Sn2PbSe3 in P-3m1 by DFT-PBEsol → unit cell volume 162.1 Å³, number of formula units Z 1
TiHfPb2O6 in P4mm by MACE-MPA-0+D3(BJ) (machine-learned potential) → cell volume V 136.1 Å³, number of atoms in the cell 10